DFT results

AlLiO₂ in Ia3̄d, No. 230 by HSE06 → calculated electronic band gap 6.08 eV
CuDy₂CsS₄ in Cmcm, No. 63 by HSE06 (remark: 4f levels left out) → calculated electronic band gap 1.98 eV